Simulation summary

[r²SCAN+rVV10 with HSE06 band edges] I41/a BaMoO4(001) deposited on P63/mmc WSe2(0001): ΔEv (BaMoO4 relative to WSe2) = -2.93 eV, ΔEc (BaMoO4 relative to WSe2) = 1.18 eV
[r²SCAN+rVV10 with HSE06 band edges] R-3m KDyS2(0001) deposited on Fd-3m Si(110), coincidence cell 2 (remark: 4f levels left out): ΔEv (KDyS2 relative to Si) = 0.136 eV, ΔEc (KDyS2 relative to Si) = 2.18 eV